Calculated properties

CsAu3Te2 in P-3m1 | HSE | calculated Eg (direct) 3.315 eV